DFT results

cubic Ca2AuSb (space group #225) was studied in PET-MAD-S 1.6 (machine-learned potential), where its unit cell volume (16 atoms) equals 418.7 Å³.
tetragonal MoRh2 (space group #139) was studied in MACE-MPA-0 (machine-learned potential), where its unit cell volume equals 88.32 Å³ and its number of formula units Z equals 2.
Within r2SCAN+rVV10, A15 tantalum is found to have a unit cell volume (8 atoms) of 146.7 Å³ and a volume per atom of 18.34 Å³.
monoclinic aluminum arsenate (AlAsO4) (space group #4) was studied in r²SCAN, where its unit cell volume equals 196.4 Å³ and its number of atoms in the cell equals 12.
Within PBE, orthorhombic Sr2Zr2P3Cl3 (space group #38) is found to have a unit cell volume (Z = 2) of 502.0 Å³ and a volume per atom of 25.10 Å³.
Within PET-MAD-S 1.6 (machine-learned potential), vacancy-ordered double perovskite cesium tellurium chloride (space group #225) is found to have a unit cell volume of 1173 Å³ and a number of atoms in the cell of 36.
triclinic C7H7ClO4 (space group #2) was studied in SevenNet-0+D3(BJ) (machine-learned potential), where its unit cell volume (Z = 2) equals 399.8 Å³.
rhombohedral manganese titanate (MnTiO3) (space group #161) was studied in r²SCAN, where its unit cell volume (hexagonal axes, 30 atoms) equals 320.3 Å³.